Simulation summary

| crystal | symmetry | system | functional | remark | result |
|---|---|---|---|---|---|
| NbNi2Pt8 | C2/m | - | DFT-r2SCAN | - | plasma energy 3.10 eV; Fermi-surface rms average of vF 2.38 ×10⁵ m/s; ρ0 × λ 13.8 ×10⁻¹⁶ Ω m²; lowest free-carrier plasma energy 2.79 eV; highest plasma frequency ωp in any direction 3.28 eV; ρ × λ (best axis) 12.0 ×10⁻¹⁶ Ω m² |
| CuMg2GaS4 | I-42m, #121 | N(S) defect | r²SCAN with HSE06 band edges | further charges may be stable | PL FWHM (300 K, electron capture, initial charge 0) 0.33 eV |
| ScMg2In | Cmcm | - | DFT-r2SCAN | - | 3d-projected local density of states at the Fermi level per eV per scandium atom 1.01; 5s-projected local density of states at the Fermi level per eV per indium atom 0.014; 5p-projected local density of states at the Fermi level per eV per indium atom 0.29 |
| Ca5Pb3 | P63/mcm, #193 | - | DFT-r2SCAN | - | average volume per atom 33.1 Å^3/atom |